First-principles data

InGa2Se2S (Cm) by PBE+D3(BJ) -> conventional cell volume (24 atoms) 602.4 Å³
Se7S2 (C2) by r²SCAN+rVV10 -> unit-cell volume 473.6 Å³, number of formula units Z 2
NaCdCoF6 (P321) by PBE+U -> cell volume 366.1 Å³, number of atoms in the cell 27, volume per atom 13.56 Å³
Zr2CrAu (Fm-3m) by r2SCAN meta-GGA (remark: doubtful: a missing or small moment may come from starting with too little spin, or none) -> cell volume V 293.0 Å³, number of formula units Z 4
SbAs3Te6 (P21/m) by PET-MAD-S 1.6 (machine-learned potential) -> cell volume 660.3 Å³, number of atoms in the cell 20, volume per atom 33.01 Å³
TeS2 (P43212) by GGA-PBE -> cell volume 339.4 Å³, number of atoms in the cell 12
Hf2AuBe2 (I4/mmm) by r2SCAN meta-GGA -> conventional cell volume 161.8 Å³, number of atoms in the cell 10
TaV5C4 (C2/m) by GGA-PBEsol -> volume of the unit cell 212.6 Å³, number of formula units Z 2
MgSi5 (Cm) by r2SCAN meta-GGA -> unit cell volume (Z = 22) 2618 Å³
Ta2O5 (Cmmm) by GGA-PBEsol -> cell volume 190.2 Å³, number of atoms in the cell 14
MgSnN2 (R-3m) by MACE-MPA-0 (machine-learned potential) -> volume of the unit cell (hexagonal axes, Z = 3) 189.7 Å³, volume per atom 15.80 Å³
CdSc2S4 (Fd-3m) by r²SCAN+rVV10 -> cell volume V (56 atoms) 1238 Å³
Ti2S (Pnnm) by r2SCAN meta-GGA -> unit cell volume 525.6 Å³, number of atoms in the cell 36
Cu2SnS2Te (Imm2) by HSE06 hybrid DFT -> unit-cell volume 276.0 Å³, number of atoms in the cell 12
HfTi4C5 (C2/m) by GGA-PBEsol -> volume of the unit cell (20 atoms) 207.7 Å³, volume per atom 10.39 Å³
η-AuSn4 (Ccce) by PET-OMat-S (machine-learned potential) -> unit cell volume 528.8 Å³, number of formula units Z 4, volume per atom 26.44 Å³
LaPtCu2 (R3m) by r2SCAN meta-GGA -> cell volume (hexagonal axes, 12 atoms) 233.7 Å³
Mg2CdZn2S5 (Pmm2) by r2SCAN meta-GGA -> unit cell volume 437.2 Å³, number of formula units Z 2
Co7Ni2 (Cmcm) by r2SCAN meta-GGA -> cell volume 381.6 Å³, number of formula units Z 4, volume per atom 10.60 Å³
Si2CGe (P3m1) by GGA-PBEsol -> unit-cell volume (8 atoms) 119.8 Å³
CdGeAs2 (Pna21) by r²SCAN+rVV10 -> unit-cell volume (Z = 4) 399.2 Å³
HoNi4S7 (Pmmn) by GGA-PBE -> unit-cell volume (Z = 2) 409.7 Å³, volume per atom 17.07 Å³
AgBi3O6 (P21/c) by r2SCAN meta-GGA -> unit-cell volume 313.0 Å³, number of atoms in the cell 20
Zr2S4Br3Cl (P1) by vdW-DF-C09 -> unit cell volume 247.6 Å³, number of formula units Z 1